DFT results

Cd$_{3}$Dy [#63]
functional: r2SCAN
real permittivity ε′ at 633 nm: -8.0
imaginary permittivity ε″ at 633 nm: 15

film of rutile IrO$_{2}$(101) on orthorhombic NiGe(011)
functional: r2SCAN+rVV10
interfacial work of separation: 1.82 J m-2
shortest distance across the interface: 1.80 angstrom
contact potential difference: 0.58 eV

MoZnCa$_{2}$O$_{6}$ [#14], mobile electrons
functional: r2SCAN + spin-orbit coupling
Seebeck coefficient α for a doping density of 1e+18/cm³ at 600 K: -785 uV/K
Seebeck coefficient α for a doping density of 1e+19/cm³ at 600 K: -587 uV/K
Seebeck coefficient α for a doping density of 1e+20/cm³ at 600 K: -390 uV/K
Seebeck coefficient α for a doping density of 1e+21/cm³ at 600 K: -202 uV/K

Cd$_{3}$PdPt$_{2}$LaCa$_{2}$ [#38]
functional: PBEsol
crystallographic density D$_{x}$: 8.822 g/cm³
average distance from each atom to its closest neighbor: 2.872 angstrom
unit-cell parameter a: 4.102 angstrom
lattice constant b: 12.82 angstrom
c: 7.536 angstrom

Tm$_{2}$BaS$_{4}$ [#62], T/K = 600
functional: r2SCAN+rVV10
lattice thermal conductivity (κ$_{l}$) along [100]: 1.6 W m⁻¹ K⁻¹
κ$_{L}$,b: 2.9 W m⁻¹ K⁻¹
phonon thermal conductivity parallel to c: 1.6 W m⁻¹ K⁻¹

ZnLu$_{2}$S$_{4}$ [#156]
functional: HSE06
calculated min. direct gap: 1.96 eV
calculated electronic band gap E$_{g}$ with SOC included: 1.91 eV
experimental value: ZnLu2S4 (olivine type, Pnma): band gap 3.7 eV

Al$_{3}$Ru [#136], temperature: 300
functional: Boltzmann equation in PET-MAD, on a structure that the potential relaxed and DFT didn't
isotropic average of the lattice thermal conductivity κ$_{l}$ at room temperature from MLP-based BTE calculations: 4.56 W m⁻¹ K⁻¹
largest eigenvalue of the κ$_{l}$ tensor at room temperature (MLIP + BTE): 4.92 W m⁻¹ K⁻¹
lattice thermal conductivity along the least conductive direction at room temperature (BTE, machine-learned potential): 3.84 W m⁻¹ K⁻¹
MLIP-based Boltzmann-transport lattice thermal conductivity anisotropy (highest/lowest direction) at room temperature: 1.28
κ$_{L}$,avg (300 K, isotopically pure, BTE, MLIP): 4.59 W m⁻¹ K⁻¹
mean relative phonon linewidth at room temperature (BTE, machine-learning potential): 1.90 %

Al$_{2}$Sr$_{2}$O$_{5}$ [#46], titanium-on-aluminum substitution, 4a position with (x, y, z) = (0, 0, 0.5)
functional: r2SCAN with HSE06 band edges
remark: further charges may be stable
(+/0) defect level above the top of the valence band: 3.41 eV
(+/0) defect level below the bottom of the conduction band: 1.16 eV
(0/-) defect level above the top of the valence band: 4.47 eV
(0/-) defect level below the bottom of the conduction band: 0.10 eV